Calculated properties

[r2SCAN] Y3CoAl3Sn2 [P-62m, #189]: electrons per atom (filled shells, Sn 5s) = 1.2, band centre from the Fermi level (filled shells, Sn 5s) = -8.09 eV, electrons per atom (filled shells, Sn 5p) = 3.0, band centre from the Fermi level (filled shells, Sn 5p) = -2.78 eV
[r²SCAN+rVV10] C16H12F3NO4 [P-1, #2]: electrons per atom (filled shells, N 2p) = 3.4, band centre from the valence band top (filled shells, N 2p) = -6.93 eV, electrons per atom (filled shells, F 2p) = 5.1, band centre from the valence band top (filled shells, F 2p) = -6.20 eV
[r2SCAN] Ca2Pt6Sb [C2/m, #12]: electrons per atom (filled shells, Pt 5d) = 9.1, band centre from the Fermi level (filled shells, Pt 5d) = -3.21 eV, electrons per atom (filled shells, Sb 5s) = 1.6, band centre from the Fermi level (filled shells, Sb 5s) = -10.87 eV, electrons per atom (filled shells, Sb 5p) = 3.4, band centre from the Fermi level (filled shells, Sb 5p) = -4.99 eV
[r2SCAN] Ni2Bi3Te [C2/m, #12]: electrons per atom (filled shells, Ni 3d) = 8.9, band centre from the Fermi level (filled shells, Ni 3d) = -1.99 eV, electrons per atom (filled shells, Bi 6s) = 1.9, band centre from the Fermi level (filled shells, Bi 6s) = -10.97 eV, electrons per atom (filled shells, Bi 6p) = 3.1, band centre from the Fermi level (filled shells, Bi 6p) = -3.07 eV
[r²SCAN+rVV10] Tl2Sr2USe6 [C2/m, #12]: electrons per atom (filled shells, Tl 6s) = 1.9, band centre from the valence band top (filled shells, Tl 6s) = -3.88 eV, electrons per atom (filled shells, Tl 6p) = 1.0, electrons per atom (filled shells, U 6d) = 2.9, electrons per atom (filled shells, U 5f) = 2.8, band centre from the valence band top (filled shells, U 5f) = -0.85 eV
[r²SCAN+U+rVV10] KVCl5 [Imm2, #44]: electrons per atom (filled shells, K 3p) = 6.0, band centre from the valence band top (filled shells, K 3p) = -12.13 eV, electrons per atom (filled shells, V 3d) = 3.4, band centre from the valence band top (filled shells, V 3d) = -2.74 eV, electrons per atom (filled shells, Cl 3p) = 5.4, band centre from the valence band top (filled shells, Cl 3p) = -2.14 eV
[r2SCAN] Ti3Ir2Zn [P4/mmm, #123]: electrons per atom (filled shells, Ti 3d) = 3.0, band centre from the Fermi level (filled shells, Ti 3d) = -2.65 eV, electrons per atom (filled shells, Ir 5d) = 8.0, band centre from the Fermi level (filled shells, Ir 5d) = -3.88 eV, electrons per atom (filled shells, Zn 3d) = 9.9, band centre from the Fermi level (filled shells, Zn 3d) = -7.61 eV
[r2SCAN] TaRuRhAl [F-43m, #216]: electrons per atom (filled shells, Al 3p) = 2.2, band centre from the Fermi level (filled shells, Al 3p) = -4.45 eV
[r2SCAN] LaNi2Ga [R-3m, #166]: electrons per atom (filled shells, La 5d) = 2.2, band centre from the Fermi level (filled shells, La 5d) = -2.47 eV, electrons per atom (filled shells, La 4f) = 0.2, band centre from the Fermi level (filled shells, La 4f) = -1.76 eV, electrons per atom (filled shells, Ni 3d) = 8.9, band centre from the Fermi level (filled shells, Ni 3d) = -1.97 eV
[r²SCAN+rVV10] C18H10Cl2CuN4 [P-1]: electrons per atom (filled shells, H 1s) = 0.7, band centre from the valence band top (filled shells, H 1s) = -6.01 eV, electrons per atom (filled shells, Cl 3p) = 5.6, band centre from the valence band top (filled shells, Cl 3p) = -1.70 eV
[r2SCAN] Ag8Zn2In [C2/m, #12]: electrons per atom (filled shells, In 5p) = 2.7, band centre from the Fermi level (filled shells, In 5p) = -3.31 eV
[r2SCAN] Fe2Pt9Au [P4/mmm, #123]: electrons per atom (filled shells, Fe 3d) = 6.4, band centre from the Fermi level (filled shells, Fe 3d) = -4.19 eV, electrons per atom (filled shells, Pt 5d) = 9.0, band centre from the Fermi level (filled shells, Pt 5d) = -3.49 eV, electrons per atom (filled shells, Au 5d) = 9.6, band centre from the Fermi level (filled shells, Au 5d) = -4.52 eV
[r2SCAN] Cu2ZnSiSe3S [Cm]: electrons per atom (filled shells, Cu 3d) = 9.8, band centre from the valence band top (filled shells, Cu 3d) = -1.91 eV, electrons per atom (filled shells, Zn 3d) = 10, band centre from the valence band top (filled shells, Zn 3d) = -7.54 eV, electrons per atom (filled shells, Si 3p) = 2.2, electrons per atom (filled shells, Se 4p) = 4.8
[r²SCAN+rVV10] C26H6F10N2 [P-1]: electrons per atom (filled shells, C 2p) = 2.5, band centre from the valence band top (filled shells, C 2p) = -5.15 eV, electrons per atom (filled shells, H 1s) = 0.7, band centre from the valence band top (filled shells, H 1s) = -5.74 eV, electrons per atom (filled shells, N 2p) = 3.6, band centre from the valence band top (filled shells, N 2p) = -3.12 eV
[r2SCAN] cubic ReO3 [Pm-3m]: electrons per atom (filled shells, Re 5d) = 4.1, band centre from the Fermi level (filled shells, Re 5d) = -6.06 eV, electrons per atom (filled shells, O 2p) = 4.8, band centre from the Fermi level (filled shells, O 2p) = -4.92 eV
[r2SCAN] Ta2Nb9 [C2/m, #12]: electrons per atom (filled shells, Ta 5d) = 3.9, band centre from the Fermi level (filled shells, Ta 5d) = -1.68 eV, electrons per atom (filled shells, Nb 4d) = 4.3, band centre from the Fermi level (filled shells, Nb 4d) = -1.64 eV